DFT results

Rb2VO2F3 (Pnma)
functional: r2SCAN shifted to the HSE06 gap
refractive index at 589 nm for light polarized along a: 1.66
nb(589 nm): 1.85
RI at 589 nm (along c): 1.61